First-principles data

## orthorhombic LaPtC₂ [Amm2, orthorhombic]
the RPA on formation and cohesion (on r2SCAN's orbitals) results
energy of formation from the elements within the RPA: -0.28 eV per atom

## orthorhombic LaIr₂Al₁₀ [Cmcm, orthorhombic], 193Ir Mössbauer resonance
r²SCAN results
δ_IS (Ir, rel. to Ir metal): 0.13 mm/s

## tetragonal LiNpAsO [P4/nmm, tetragonal]
r²SCAN results
ΔH_f: -2.04 eV per atom

## Cs2KTlCl4 [P2/m]
r2SCAN+rVV10 results
V_zz at the K nucleus: 0.76 ×10²¹ V/m²
K quadrupolar asymmetry parameter η_Q: 0.06
K NQCC (absolute value): 1.11 MHz
position of the highest-frequency peak in the potassium NQR spectrum: 0.556 MHz
V_zz at the Tl nucleus: 2.96 ×10²¹ V/m²
Tl quadrupolar asymmetry parameter η_Q: 0.34

## monoclinic Cu₃B₂P₂O₉(HPO₄)(OH)₂ [Cc, monoclinic]
r²SCAN results
effective electron mass in the a direction: 2.6 mₑ

## trigonal W₂MoTe₄Se₂ [P3m1, trigonal]
HSE06 + SOC results
undoped electrical conductivity over relaxation time at 300 K: 0.0012 ×10¹⁸ per Ω m s
undoped electrical conductivity over relaxation time at 600 K: 0.10 ×10¹⁸ per Ω m s
undoped electrical conductivity over relaxation time at 900 K: 0.52 ×10¹⁸ per Ω m s

## BaO(100) [Fm-3m] on Bi₂OS₂(001) [P4/nmm]
r2SCAN+rVV10 with HSE06 band edges results
valence band lineup (BaO measured from Bi₂OS₂): -0.347 eV
conduction band lineup (BaO measured from Bi₂OS₂): 1.94 eV

## Co₂Si(100) [Pnma]/NiSi₃P₄(100) [I-42m] interface
r2SCAN+rVV10 results
remark: this method failed a lab check: work of separation
work of separation (WoS): 3.97 J m⁻²

## monoclinic InF₄ [C2/m, monoclinic]
r2SCAN+rVV10 results
vibrational Helmholtz free energy at 50 K: 49 meV per atom
vibrational Helmholtz free energy at 100 K: 45 meV per atom
vibrational Helmholtz free energy at 200 K: 28 meV per atom
vibrational Helmholtz free energy at 298 K: 3 meV per atom
vibrational Helmholtz free energy at 600 K: -115 meV per atom
vibrational Helmholtz free energy at 1000 K: -328 meV per atom

## tetragonal GdRu₂SiP [I4mm, tetragonal]
r²SCAN results
V_zz at the Gd nucleus: -14.0 ×10²¹ V/m²
Gd quadrupolar asymmetry parameter η_Q: 0.01
Gd NQCC (absolute value): 429 MHz
position of the highest-frequency peak in the gadolinium NQR spectrum: 215 MHz
V_zz at the Ru nucleus: 2.64 ×10²¹ V/m²
Ru quadrupolar asymmetry parameter η_Q: 0.48

## hexagonal SrAl₂P₂ [P6₃/mmc, hexagonal], for T = 300 K
r²SCAN results
heat-carrier mean free path (median): 57 nm
median group velocity of heat-carrying phonons: 3.2 km/s
median heat-carrier lifetime: 17 ps

## Co4PdPt5 [P4/mmm]
r²SCAN results
calculated E_gap: 0.00 eV

## CrMn2Rh [P4/mmm]
r²SCAN results
bulk modulus B: 134 GPa

## rhombohedral Ca₃FeRhO₆ [R-3c, rhombohedral]
r²SCAN results
modulus of rigidity (G): 68 GPa
Young's modulus E: 174 GPa

## Co7Ga [Fm-3m]
r2SCAN+rVV10 results
mean atomic volume: 11.1 Å³ per atom

## CuPd3O6 [Cmmm]
r²SCAN results
magnetic moment: 0.00 μB/atom